{"compound": "GeSiO4", "space_group": "P321", "method": "SevenNet-l3i5 (machine-learned potential)", "conventional cell volume [Å³]": 206.7, "number of formula units Z": 2}